Calculated properties

formula & system & method & surface energy [J/m²] \\
\hline
α-GaN & (10-10) facet, 8.3 Å thick & PET-OMAD-S+D3(BJ) (machine-learned potential) & 2.13 \\